Within r²SCAN+rVV10, YNi2Ga2 [I4/mmm] (remark: the magnetic order is undecided) is found to have a maximum local moment m_max of 0.35 Bohr magnetons, a μ_0M of 0.00 T, a Fermi-level spin polarization magnitude of 0.00 % and a min(E_non-FM) − E_FM of -3 meV per magnetic atom.

Within r2SCAN meta-GGA, Ni₈Co₁₃Ta₂B₆ [Fm3̄m] is found to have a maximum local moment m_max of 2.03 Bohr magnetons, a μ_0M of 0.75 T, a Fermi-level spin polarization magnitude of 15 % and a min(E_non-FM) − E_FM of 30 meV per magnetic atom.

Within r²SCAN+U+rVV10, SnFeLaO₅ [P2₁] is found to have a maximum local moment m_max of 3.95 Bohr magnetons and a min(E_non-FM) − E_FM of -91 meV per magnetic atom.

Mn₂Zr₃Ge₃ [Cmcm] was studied in r2SCAN meta-GGA, where its maximum local moment m_max equals 3.33 Bohr magnetons, its μ_0M equals 0.00 T, its Fermi-level spin polarization magnitude equals 0.00 % and its min(E_non-FM) − E_FM equals -60 meV per magnetic atom.

In₃O₅ [P1̄] was studied in r2SCAN meta-GGA, where its maximum local moment m_max equals 0.59 Bohr magnetons, its μ_0M equals 0.00 T and its min(E_non-FM) − E_FM equals -19 meV per magnetic atom.

Within r²SCAN+rVV10, CeBiOS2 [R-3m] is found to have a maximum local moment m_max of 0.89 Bohr magnetons, a μ_0M of 0.00 T and a min(E_non-FM) − E_FM of -4 meV per magnetic atom.

Mo₄Cr₂O₉ [P3̄] was studied in r²SCAN+U, where its maximum local moment m_max equals 2.43 Bohr magnetons, its μ_0M equals 0.00 T and its min(E_non-FM) − E_FM equals -194 meV per magnetic atom.

Within r2SCAN meta-GGA, Ga₂Fe [I4/mmm] is found to have a maximum local moment m_max of 1.71 Bohr magnetons, a μ_0M of 0.00 T, a Fermi-level spin polarization magnitude of 0.00 % and a min(E_non-FM) − E_FM of -128 meV per magnetic atom.